## orthorhombic ScVNi₂Sn₂ (No. 31)
r2SCAN results
distance to the convex hull: 0.0 meV/atom
cohesive energy of the solid: 4.54 eV atom⁻¹
theoretical density: 7.11 g/cm3
formation enthalpy with spin-orbit coupling: -0.456 eV atom⁻¹